Calculated properties

Calculations on KAcTe4 in P4/nbm with r2SCAN+rVV10 yield a cell volume of 445.3 Å³, a number of atoms in the cell of 12 and a volume per atom of 37.11 Å³.
Calculations on Zr6Sn16RuTaO48 in P-31m with r2SCAN meta-GGA yield a unit cell volume of 877.7 Å³, a number of formula units Z of 1 and a volume per atom of 12.19 Å³.